| Compound | Space group | Functional | Energy above hull (E_hull) [meV/atom] | Cohesive energy of the solid [eV/atom] | Density ρ [g/cm^3] | measured |
|---|---|---|---|---|---|---|
| As2Ca3O8 | R-3m | DFT-r2SCAN | 24 | 5.14 | 4.05 | As2Ca3O8 (R3c): density 3.6 g/cm³ (298 K) |